First-principles data

compound & space group & method & result \\
\hline
AgHg$_{2}$InSe$_{4}$ & I-42m, No. 121 & PET-MAD-S 1.6 (machine-learned potential) & conventional cell volume (Z = 2) 461.7 Å³ \\
YTe3 & Cmcm & rev-vdW-DF2 & conventional cell volume (Z = 4) 479.2 Å³ \\
Ti$_{4}$ZnPt & Cmmm, No. 65 & SevenNet-l3i5 (machine-learned potential) & conventional cell volume 192.9 Å³; number of atoms in the cell 12 \\
1T-TiTe$_{2}$ & P-3m1, No. 164 & LDA & conventional cell volume 73.96 Å³; number of formula units Z 1; volume per atom 24.65 Å³ \\